Calculated properties

The (100) surface of orthorhombic lithium gallium oxide LiGaO2 in Pna21 (top layer LiGaO2, then LiGaO2) was studied in r²SCAN, where its calculated gap at face equals 2.56 eV.
Within r2SCAN+rVV10, the (100) surface of monoclinic SnSr2SbAs in P21/m (top layer SnSb, then Sr) is found to have a calculated gap at face of 0.41 eV.